First-principles data

| formula | space group | case | theory | remark | calculated VBM–CBM gap [eV] | observed |
|---|---|---|---|---|---|---|
| GaGeSb | P-3m1, #164 | - | HSE06 hybrid DFT | - | 0.00 | - |
| Pt2AuSn4 | R-3m | +2% biaxial strain in the (0001) plane | DFT (PBEsol) | - | 0.00 | - |
| As2TeSe2 | C2/m, #12 | - | G0W0 with spin-orbit coupling | - | 0.97 | As2TeSe2 (amorphous): optical gap 1.01 eV (optical absorption edge) |
| Ag2HgSiTe4 | I-4, #82 | - | r2SCAN+rVV10 | - | 0.71 | - |
| alpha-Na2MoO4 | - | - | HSE06 hybrid DFT | - | 5.98 | optical gap 4.57 eV (absorption edge from [F(R)hv]^2 plot, UV-Vis diffuse reflectance) |
| ordered V5In0.5Ga0.5 | C2/m, #12 | +1% biaxial strain in the (100) plane | DFT (PBEsol) | - | 0.00 | - |
| CaAgGa3 | Cmcm, #63 | - | r2SCAN meta-GGA | - | 0.00 | - |
| Cs2HoTmO4 | P-3m1, #164 | - | HSE06 hybrid DFT | 4f levels left out | 4.14 | - |